First-principles data

indium(I) iodide (Cmcm) | HSEsol | volume of the unit cell 282.2 Å³ | number of atoms in the cell 8 | volume per atom 35.28 Å³
hafnium diarsenide (P4/nmm) | HSE06 | volume of the unit cell 112.4 Å³ | number of atoms in the cell 6
orthorhombic nickel germanide (Pnma) | PBE | volume of the unit cell (Z = 4) 110.7 Å³
Na$_3$InI$_5$Cl (P1) | r2SCAN | volume of the unit cell (Z = 1) 359.5 Å³ | volume per atom 35.95 Å³
SiIn (I$\bar{4}$m2) | PBEsol | volume of the unit cell 82.51 Å³ | number of atoms in the cell 4
Ni (Fm-3m) | r2SCAN | volume of the unit cell 42.09 Å³ | number of atoms in the cell 4
Si$_3$P$_4$ (P2$_1$/m) | r2SCAN | volume of the unit cell (Z = 4) 626.1 Å³ | volume per atom 22.36 Å³
CsCl-type thallium iodide | B3LYP | volume of the unit cell 85.14 Å³ | number of atoms in the cell 2 | volume per atom 42.57 Å³